DFT results

## Ru₃TaZr₂ in Cmmm, #65
r²SCAN results
abs. cross section per particle volume (small sphere in water, 400–700 nm): 9.2 μm²/μm³
abs. cross section per particle volume (small sphere in water, 700–1350 nm): 5.6 μm²/μm³

## Sc3Sn4 in Cmcm
r²SCAN results
abs. cross section per particle volume (small sphere in water, 400–700 nm): 13 μm²/μm³
abs. cross section per particle volume (small sphere in water, 700–1350 nm): 4.8 μm²/μm³

## Ca2Ni4InGe3 in P-4m2
r²SCAN results
abs. cross section per particle volume (small sphere in water, 400–700 nm): 28 μm²/μm³
abs. cross section per particle volume (small sphere in water, 700–1350 nm): 5.9 μm²/μm³

## Zr₂Mg in Cmcm, #63
r²SCAN results
abs. cross section per particle volume (small sphere in water, 400–700 nm): 14 μm²/μm³
abs. cross section per particle volume (small sphere in water, 700–1350 nm): 4.1 μm²/μm³

## LiMo6S8 in R-3
r²SCAN results
abs. cross section per particle volume (small sphere in water, 400–700 nm): 10 μm²/μm³
abs. cross section per particle volume (small sphere in water, 700–1350 nm): 4.1 μm²/μm³

## PtNi in Cmcm, #63
r²SCAN results
abs. cross section per particle volume (small sphere in water, 400–700 nm): 13 μm²/μm³
abs. cross section per particle volume (small sphere in water, 700–1350 nm): 3.6 μm²/μm³

## GaNiLu in Pnma, #62
r²SCAN results
abs. cross section per particle volume (small sphere in water, 400–700 nm): 19 μm²/μm³
abs. cross section per particle volume (small sphere in water, 700–1350 nm): 5.7 μm²/μm³

## jacutingaite (Pt₂HgSe₃)
r²SCAN results
abs. cross section per particle volume (small sphere in water, 400–700 nm): 13 μm²/μm³
abs. cross section per particle volume (small sphere in water, 700–1350 nm): 5.6 μm²/μm³

## In₂Rh₃Mg in P-3m1, #164
r²SCAN results
abs. cross section per particle volume (small sphere in water, 400–700 nm): 19 μm²/μm³
abs. cross section per particle volume (small sphere in water, 700–1350 nm): 5.9 μm²/μm³

## InIr₂RhB in P4/mmm, #123
r²SCAN results
abs. cross section per particle volume (small sphere in water, 400–700 nm): 13 μm²/μm³
abs. cross section per particle volume (small sphere in water, 700–1350 nm): 3.6 μm²/μm³

## Ir4SiP in P4/mmm
r²SCAN results
abs. cross section per particle volume (small sphere in water, 400–700 nm): 24 μm²/μm³
abs. cross section per particle volume (small sphere in water, 700–1350 nm): 1.7 μm²/μm³

## Ir₃Ni₃Nb₂ in Pmmm, #47
r²SCAN results
abs. cross section per particle volume (small sphere in water, 400–700 nm): 7.1 μm²/μm³
abs. cross section per particle volume (small sphere in water, 700–1350 nm): 2.5 μm²/μm³

## Au₃NiLa₄ in Pmm2, #25
r²SCAN results
abs. cross section per particle volume (small sphere in water, 400–700 nm): 25 μm²/μm³
abs. cross section per particle volume (small sphere in water, 700–1350 nm): 6.1 μm²/μm³

## InBa₅I₄ in I4/m, #87
r²SCAN+rVV10 results
abs. cross section per particle volume (small sphere in water, 400–700 nm): 28 μm²/μm³
abs. cross section per particle volume (small sphere in water, 700–1350 nm): 16 μm²/μm³

## GaInAuCa in Cmc2₁, #36
r²SCAN results
abs. cross section per particle volume (small sphere in water, 400–700 nm): 13 μm²/μm³
abs. cross section per particle volume (small sphere in water, 700–1350 nm): 5.9 μm²/μm³

## In12Ga3Sn in Pmmm
r²SCAN results
abs. cross section per particle volume (small sphere in water, 400–700 nm): 3.6 μm²/μm³
abs. cross section per particle volume (small sphere in water, 700–1350 nm): 1.1 μm²/μm³